First-principles data

Compound; Space group; Method; Result
CoKCs2Cl6; Immm; r2SCAN+U+rVV10; "closest Co–Cl contact distance 2.36 Å; closest K–Cl contact distance 2.93 Å; closest Cs–Cl contact distance 3.73 Å"
C6H4N2O7; P21; r2SCAN+rVV10; "closest H–O contact distance 0.99 Å; closest C–H contact distance 1.08 Å; closest O–N contact distance 1.22 Å; closest C–O contact distance 1.31 Å; closest C–N contact distance 1.39 Å"
Ni15MnGe4; P4/mmm; r²SCAN; "closest Ni–Ge contact distance 2.48 Å; smallest nickel–nickel separation d_min 2.48 Å; closest Mn–Ni contact distance 2.50 Å"
Sc4CON2; I4/mmm; r²SCAN; "closest Sc–C contact distance 2.23 Å; closest Sc–N contact distance 2.26 Å; closest Sc–O contact distance 2.26 Å"
Mg2Ni2Al3; C2/m; r²SCAN; "closest Ni–Al contact distance 2.38 Å; closest Mg–Ni contact distance 2.58 Å"
Ru3CuO12; R3c; r2SCAN+U; "closest Ru–O contact distance 1.68 Å; closest Cu–O contact distance 2.04 Å"
BiSnK; P63mc; r2SCAN+rVV10; "closest Sn–Bi contact distance 2.98 Å; closest K–Bi contact distance 3.59 Å"
CoNa5O2S; P4/mmm; r²SCAN; "closest Co–O contact distance 1.74 Å; closest Na–O contact distance 2.24 Å; closest Na–S contact distance 3.02 Å"
Cu8Mg3La; R3m; r²SCAN; "smallest copper–copper separation d_min 2.48 Å; closest Mg–Cu contact distance 2.81 Å; closest La–Cu contact distance 2.96 Å"
La2ScZn3; P63/mmc; r²SCAN; "smallest zinc–zinc separation d_min 2.76 Å; closest Sc–Zn contact distance 2.92 Å; smallest lanthanum–lanthanum separation d_min 3.24 Å"
C6H16CoN10O8; P-1; r2SCAN+rVV10; "closest O–H contact distance 0.98 Å; closest N–H contact distance 1.02 Å; closest C–H contact distance 1.09 Å; closest C–O contact distance 1.25 Å; smallest nitrogen–nitrogen separation d_min 1.28 Å; closest C–N contact distance 1.33 Å"
SrAgS2O8; P-1; r²SCAN; "closest S–O contact distance 1.46 Å; closest Ag–O contact distance 2.19 Å; closest Sr–O contact distance 2.69 Å"
ordered Cd0.8Zn0.2Te; R3m; r2SCAN+rVV10; "closest Zn–Te contact distance 2.64 Å; closest Cd–Te contact distance 2.80 Å"
Ga6Zn6Mg; Immm; r²SCAN; "smallest zinc–zinc separation d_min 2.59 Å; smallest gallium–gallium separation d_min 2.60 Å; closest Zn–Ga contact distance 2.70 Å; closest Mg–Ga contact distance 2.87 Å"
Ir2PaEu; Pmmn; r²SCAN; "closest Pa–Ir contact distance 2.73 Å; closest Eu–Ir contact distance 3.02 Å"
YTeI; Pmmn; r2SCAN+rVV10; "closest Y–I contact distance 3.03 Å; closest Y–Te contact distance 3.05 Å"
VIrSi; F-43m; r²SCAN; "closest Ir–Si contact distance 2.47 Å; closest V–Ir contact distance 2.47 Å"
MnFeCoGa; Pmmm; r²SCAN; "closest Fe–Ga contact distance 2.57 Å; closest Mn–Co contact distance 2.57 Å"
AlAgRb2As2; Ibam; r2SCAN+rVV10; "closest Al–As contact distance 2.52 Å; closest Ag–As contact distance 2.82 Å; closest Rb–As contact distance 3.41 Å"
VNpKBr6; P-31c; r2SCAN+U; "closest V–Br contact distance 2.68 Å; closest Np–Br contact distance 2.91 Å; closest K–Br contact distance 3.29 Å"
Pd5RhBa12; C2/m; r2SCAN+rVV10; "closest Ba–Rh contact distance 3.04 Å; closest Ba–Pd contact distance 3.13 Å"
SnPd6Li5; Cmmm; r²SCAN; "closest Li–Pd contact distance 2.55 Å; closest Pd–Sn contact distance 2.66 Å"
MoEuF6; R-3; r2SCAN+U; "closest Mo–F contact distance 2.04 Å; closest Eu–F contact distance 2.27 Å"
ScCuF5; C2/c; r²SCAN; "closest Cu–F contact distance 1.87 Å; closest Sc–F contact distance 2.00 Å"